DFT results

With r²SCAN, we obtain for hexagonal PdNb₄S₈ (palladium niobium sulfide) (P6₃/mmc) a colour CIELAB (L*) of 65, a colour CIELAB (a*) of -2, a colour CIELAB (b*) of -6 and a colour CIELAB (C*) of 7. Calculations on rhombohedral Ca₂LaZn₂Si₂ (calcium lanthanum zinc silicide) (R-3m) with r2SCAN+rVV10 yield a colour CIELAB (L*) of 73, a colour CIELAB (a*) of 1, a colour CIELAB (b*) of 3 and a colour CIELAB (C*) of 3. Calculations on YCuIn (Pmma) with r²SCAN yield a colour CIELAB (L*) of 78, a colour CIELAB (a*) of 2, a colour CIELAB (b*) of 3 and a colour CIELAB (C*) of 3. With r²SCAN, we obtain for ScFe2Si2 (I4/mmm) a colour CIELAB (L*) of 75, a colour CIELAB (a*) of 1, a colour CIELAB (b*) of 4 and a colour CIELAB (C*) of 4. Calculations on orthorhombic RhPt₃Zn intermetallic (Cmcm) with r²SCAN yield a colour CIELAB (L*) of 86, a colour CIELAB (a*) of 0.00, a colour CIELAB (b*) of 3 and a colour CIELAB (C*) of 3. With r²SCAN, we obtain for tetragonal LaRuRhGa₂ intermetallic (I-4m2) a colour CIELAB (L*) of 80, a colour CIELAB (a*) of -2, a colour CIELAB (b*) of 11 and a colour CIELAB (C*) of 11. Calculations on tetragonal ZrPdAl₂ intermetallic (P4/mmm) with r²SCAN yield a colour CIELAB (L*) of 77, a colour CIELAB (a*) of -2, a colour CIELAB (b*) of 4 and a colour CIELAB (C*) of 5. With r²SCAN, we obtain for Gd (Cmme) a colour CIELAB (L*) of 78, a colour CIELAB (a*) of 1, a colour CIELAB (b*) of 6 and a colour CIELAB (C*) of 6.